DFT results

| compound | space group | system | functional | chemical isomer shift of neptunium with respect to NpAl2 [mm/s] |
|---|---|---|---|---|
| InNpI6 | C2 | 237Np Mössbauer spectrum | r²SCAN+rVV10 | 26 |
| MgFeNpO6 | P-31c | 237Np Mössbauer spectrum | r2SCAN | -81 |